Simulation summary

Crystal; Space group; Method; Result
Ba3Y2WO9; Immm; r2SCAN meta-GGA; "pressure derivative of the band gap -29.5 meV/GPa; computed dE_g/d ln V 3.90 eV; computed hydrostatic deformation potential of the lowest direct gap (dE/d ln V) 3.93 eV; B 132 GPa"
triclinic KNaS2O7; P-1; r2SCAN meta-GGA; "pressure derivative of the band gap 123 meV/GPa; computed dE_g/d ln V -3.19 eV; computed hydrostatic deformation potential of the lowest direct gap (dE/d ln V) -3.45 eV; B 25.9 GPa"
triclinic BaAg2SiTeS3; P1; r2SCAN+rVV10; "pressure derivative of the band gap -61.0 meV/GPa; computed dE_g/d ln V 2.14 eV; computed hydrostatic deformation potential of the lowest direct gap (dE/d ln V) 2.25 eV; B 35.1 GPa"
monoclinic SrW2O6; C2/m; r2SCAN+U; "pressure derivative of the band gap -14.3 meV/GPa; computed dE_g/d ln V 1.24 eV; computed hydrostatic deformation potential of the lowest direct gap (dE/d ln V) 1.15 eV; logarithmic derivative of the magnetic moment with respect to volume 0.11; B 86.3 GPa"
trigonal Mg2MnF6; P-31m; r2SCAN+U; "pressure derivative of the band gap -8.7 meV/GPa; computed dE_g/d ln V 0.81 eV; computed hydrostatic deformation potential of the lowest direct gap (dE/d ln V) 0.81 eV; logarithmic derivative of the magnetic moment with respect to volume 0.00; B 93.2 GPa"
orthorhombic WO(PO4); Pna21; r2SCAN+U; "pressure derivative of the band gap 1.0 meV/GPa; computed dE_g/d ln V -0.07 eV; computed hydrostatic deformation potential of the lowest direct gap (dE/d ln V) -0.25 eV; logarithmic derivative of the magnetic moment with respect to volume 0.15; B 67.7 GPa"
Hf2Pd2InBi; I-42d; r2SCAN meta-GGA; "pressure derivative of the band gap 5.5 meV/GPa; computed dE_g/d ln V -0.67 eV; computed hydrostatic deformation potential of the lowest direct gap (dE/d ln V) -0.67 eV; B 123 GPa"
triclinic CrZrO4; P1; r2SCAN+U; "pressure derivative of the band gap -0.8 meV/GPa; computed dE_g/d ln V 0.17 eV; computed hydrostatic deformation potential of the lowest direct gap (dE/d ln V) 0.21 eV; logarithmic derivative of the magnetic moment with respect to volume 0.46; B 206 GPa"
monoclinic C4H9CuNO3; P21/c; r2SCAN+rVV10; "pressure derivative of the band gap -6.9 meV/GPa; computed dE_g/d ln V 0.12 eV; computed hydrostatic deformation potential of the lowest direct gap (dE/d ln V) 0.10 eV; logarithmic derivative of the magnetic moment with respect to volume 0.05; B 18.1 GPa"
monoclinic Ba2GeO2S2; P21/m; r2SCAN meta-GGA; "pressure derivative of the band gap -99.3 meV/GPa; computed dE_g/d ln V 4.35 eV; computed hydrostatic deformation potential of the lowest direct gap (dE/d ln V) 3.87 eV; B 43.8 GPa"
monoclinic Ca3MnFe2O8; P21; r2SCAN+U; "pressure derivative of the band gap 15.6 meV/GPa; computed dE_g/d ln V -2.40 eV; computed hydrostatic deformation potential of the lowest direct gap (dE/d ln V) -1.70 eV; logarithmic derivative of the magnetic moment with respect to volume 0.18; B 154 GPa"
orthorhombic AlCrS3; Pnma; r2SCAN meta-GGA; "pressure derivative of the band gap -5.8 meV/GPa; computed dE_g/d ln V 0.25 eV; computed hydrostatic deformation potential of the lowest direct gap (dE/d ln V) 0.33 eV; logarithmic derivative of the magnetic moment with respect to volume 0.25; B 43.4 GPa"
tetragonal C8H9BCuF6N4; P4/nbm; r2SCAN+rVV10; "pressure derivative of the band gap -14.5 meV/GPa; computed dE_g/d ln V 0.53 eV; computed hydrostatic deformation potential of the lowest direct gap (dE/d ln V) 0.52 eV; B 36.4 GPa"
KLiTcCl6; P-31c; r2SCAN+rVV10; "pressure derivative of the band gap -26.0 meV/GPa; computed dE_g/d ln V 0.44 eV; computed hydrostatic deformation potential of the lowest direct gap (dE/d ln V) 0.50 eV; logarithmic derivative of the magnetic moment with respect to volume 0.04; B 17.1 GPa"
tetragonal InAsO4; I41/amd; r2SCAN meta-GGA; "pressure derivative of the band gap 56.9 meV/GPa; computed dE_g/d ln V -8.23 eV; computed hydrostatic deformation potential of the lowest direct gap (dE/d ln V) -8.03 eV; B 145 GPa"
orthorhombic KCuThS3; Cmcm; r2SCAN meta-GGA; "pressure derivative of the band gap -20.2 meV/GPa; computed dE_g/d ln V 0.61 eV; computed hydrostatic deformation potential of the lowest direct gap (dE/d ln V) 0.43 eV; B 30.4 GPa"
trigonal CaSn2Se3; P-3m1; r2SCAN+rVV10; "pressure derivative of the band gap -45.3 meV/GPa; computed dE_g/d ln V 2.48 eV; computed hydrostatic deformation potential of the lowest direct gap (dE/d ln V) 2.48 eV; B 54.8 GPa"
double perovskite LiLa2NbO6; -; r2SCAN meta-GGA; "pressure derivative of the band gap 6.3 meV/GPa; computed dE_g/d ln V -0.63 eV; computed hydrostatic deformation potential of the lowest direct gap (dE/d ln V) -0.46 eV; B 101 GPa"
tetragonal CaAgF4; I4/mcm; r2SCAN meta-GGA; "pressure derivative of the band gap 5.2 meV/GPa; computed dE_g/d ln V -0.42 eV; computed hydrostatic deformation potential of the lowest direct gap (dE/d ln V) -0.39 eV; logarithmic derivative of the magnetic moment with respect to volume 0.06; B 80.5 GPa"
tetragonal KCuO; I4/mmm; r2SCAN meta-GGA; "pressure derivative of the band gap 39.3 meV/GPa; computed dE_g/d ln V -1.39 eV; computed hydrostatic deformation potential of the lowest direct gap (dE/d ln V) -1.60 eV; B 35.4 GPa"
orthorhombic Al3O3N; Pnma; r2SCAN meta-GGA; "pressure derivative of the band gap 40.9 meV/GPa; computed dE_g/d ln V -9.60 eV; computed hydrostatic deformation potential of the lowest direct gap (dE/d ln V) -9.60 eV; B 235 GPa"
rhombohedral CaLa2GeO6; R-3; r2SCAN meta-GGA; "pressure derivative of the band gap 25.2 meV/GPa; computed dE_g/d ln V -3.57 eV; computed hydrostatic deformation potential of the lowest direct gap (dE/d ln V) -2.66 eV; B 141 GPa"
triclinic Yb2CuGe4O12; P-1; r2SCAN meta-GGA; "pressure derivative of the band gap -6.4 meV/GPa; computed dE_g/d ln V 0.57 eV; computed hydrostatic deformation potential of the lowest direct gap (dE/d ln V) 0.51 eV; logarithmic derivative of the magnetic moment with respect to volume 0.00; B 89.1 GPa"
Ni3Ti2Te3O16; Cm; r2SCAN+U; "pressure derivative of the band gap -20.2 meV/GPa; computed dE_g/d ln V 1.74 eV; computed hydrostatic deformation potential of the lowest direct gap (dE/d ln V) 1.75 eV; logarithmic derivative of the magnetic moment with respect to volume -0.01; B 86.3 GPa"